Simulation summary

Q: What does r2SCAN give for calcium silver gold silicide (CaAgAuSi2) (I-4m2)?
A: The lightness in the CIE L*a*b* color space is 68, the CIE a* is 0.00, the color parameter b* is -6 and the colour coordinate C* (CIELAB) is 6.

Task: estimate the r2SCAN result for barium titanium iridium oxide (Ba2TiIrO6) (Fm-3m).
Answer: energy span of the magnon dispersion 253 meV

Task: estimate the r2SCAN result for intermetallic Au8GaAl2 (C2/m).
Answer: size of the Al NMR quadrupolar coupling C_Q 4.56 MHz and highest pure quadrupole resonance frequency of aluminum 1.24 MHz

Task: estimate the MACE-MPA-0 (machine-learned potential) result for PdFe (Pm-3m) (remark: not the ground state).
Answer: mean atomic volume 14 A^3/atom

Task: estimate the a hydrogen-like model (on r2SCAN's band mass) result for substitutional C on the P site (C_{P}) in ZnAlPSe (R3m) (remark: a hydrogen-like estimate).
Answer: energy of the defect's acceptor level (E_VBM = 0) 0.09 eV and deepest defect level measured from the nearest band edge 0.09 eV

Task: estimate the r2SCAN result for intermetallic MnZn3 (P6_3/mmc).
Answer: bare plasma frequency ω_pl 6.89 eV, √⟨v_F²⟩ 7.99 ×10⁵ m/s, interconnect figure of merit ρλ 9.77 ×10⁻¹⁶ Ω m², minimum plasma energy ħω_p 6.80 eV, largest principal value of ω_p 7.08 eV and ρλ product along the best axis 8.81 ×10⁻¹⁶ Ω m²

Q: What does r2SCAN give for intermetallic Ti2PtAu (P4/mmm)?
A: The heat of formation is -0.7 eV per atom.

Task: estimate the r2SCAN+U result for strontium vanadium oxide (SrVO3) (P2_1/m).
Answer: CBM effective mass 2.70 m₀

Q: What does HSE06 give for BiTe2Br4 (P-1)?
A: The calculated E_g^dir is 1.42 eV, the bandgap calculated with spin–orbit coupling (SOC) is 1.42 eV and the calculated lowest direct energy gap with spin–orbit effects is 1.44 eV.

Q: What does r2SCAN with HSE06 band edges give for F on O's site in WO3 (P-421m) (site 4e at 0.24 0.74 0.51, in the growth that favours it most) (remark: further charges may be stable; The perfect crystal gains by a distortion that a defect or a carrier set off in another calculation, so it is probably unstable at 0 K, and these numbers are for the undistorted form; Its formation energy is below zero at every Fermi level, so either the crystal takes up this defect in bulk, or a competing phase that would limit it isn't listed)?
A: The defect formation energy of the +1 charge state for E_F at the valence band edge is -2.53 eV.

Q: What does r2SCAN give for TGG (Tb3Ga5O12) (remark: 4f levels left out)?
A: The energy above hull (E_hull) is 0.0 meV/atom and the density is 7.26 g/cc.
When it is measured, the density is 7.13 g/cm³ (garnet, single crystal).

Q: What does r2SCAN give for intermetallic FeZn2 (Cmcm)?
A: The EFG tensor eigenvalue V_zz for Fe is 2.02 ×10²¹ V/m² and the asymmetry parameter of the electric field gradient at Fe is 0.47.